Within DFT (PBEsol), Cd2Si (space group #225) is found to have a volume of the unit cell (12 atoms) of 257.5 Å³.
Within DFT (PBEsol), InAs (space group P42/mnm) is found to have a volume of the unit cell (8 atoms) of 238.3 Å³ and a volume per atom of 29.79 Å³.
AsCu2LiSe4 (space group #121) was studied in r2SCAN meta-GGA, where its volume of the unit cell (Z = 2) equals 354.9 Å³.
Within r2SCAN meta-GGA, CN3Ti4 (space group #65) is found to have a volume of the unit cell (16 atoms) of 154.1 Å³.
Within SevenNet-0+D3(BJ) (machine-learned potential), Bi3O2S3 (space group #139) is found to have a volume of the unit cell of 657.1 Å³ and a number of atoms in the cell of 32.
Within r2SCAN+rVV10, CsRbPaBr6 (space group P-31c) is found to have a volume of the unit cell (Z = 2) of 758.7 Å³.
CGeMo2SiSr (space group #99) was studied in r2SCAN+SOC, where its volume of the unit cell (Z = 1) equals 101.3 Å³.
Na4O10Sb2Zn3 (space group #8) was studied in r2SCAN meta-GGA, where its volume of the unit cell (38 atoms) equals 453.7 Å³.
LiN2V (space group #122) was studied in revTPSS, where its volume of the unit cell (Z = 4) equals 178.5 Å³ and its volume per atom equals 11.16 Å³.
Within RPBE, C2GaV (space group #186) is found to have a volume of the unit cell (Z = 2) of 99.42 Å³.
Hf3Mg4Ni8Zr (space group #139) was studied in DFT (PBEsol), where its volume of the unit cell equals 467.4 Å³, its number of formula units Z equals 2 and its volume per atom equals 14.61 Å³.
Within DFT-LDA, Ge2PdPt5Si (space group #38) is found to have a volume of the unit cell of 263.8 Å³ and a number of formula units Z of 2.
AsIn2PPt10 (space group #47) was studied in DFT (PBEsol), where its volume of the unit cell equals 222.0 Å³, its number of formula units Z equals 1 and its volume per atom equals 15.86 Å³.
Within MACE-MPA-0 (machine-learned potential), Co2Fe2MnNi (space group #123) is found to have a volume of the unit cell of 70.91 Å³, a number of formula units Z of 1 and a volume per atom of 11.82 Å³.
NiTe (space group R3m) was studied in DFT-LDA, where its volume of the unit cell (hexagonal axes) equals 329.7 Å³ and its number of formula units Z equals 9.
GaHfPd2 (space group #194) was studied in r2SCAN meta-GGA, where its volume of the unit cell (8 atoms) equals 134.1 Å³ and its volume per atom equals 16.76 Å³.